Simulation summary

[r2SCAN+rVV10] P21/c MoO2(010) on Pm-3m SrZrO3(100): minimum interfacial distance = 1.76 Å, interfacial dipole energy = 1.67 eV
[r2SCAN+rVV10] TiN(100)/FeAs₂(101): minimum interfacial distance = 1.95 Å, interfacial dipole energy = -1.75 eV
[r2SCAN+rVV10] I41/amd ScPO4(100) on Fd-3m Si(111): minimum interfacial distance = 1.83 Å
[r2SCAN+rVV10] Pb(111)/ZrGeO₄(112), fit 2: minimum interfacial distance = 2.28 Å, interfacial dipole energy = -1.72 eV
[r2SCAN+rVV10] LuIr₂(100)/Cu₂HgGeS₄(001): minimum interfacial distance = 2.39 Å, interfacial dipole energy = -1.57 eV
[r2SCAN+rVV10] Si(111)/RbCl(100): minimum interfacial distance = 2.22 Å
[r2SCAN+rVV10] IrGe₄(101̄1)/cubic GaN(110): minimum interfacial distance = 1.89 Å, interfacial dipole energy = -0.01 eV
[r2SCAN+rVV10] Im-3m Cs(110) on I41md NbP(101): minimum interfacial distance = 3.20 Å, interfacial contact potential = -3.33 eV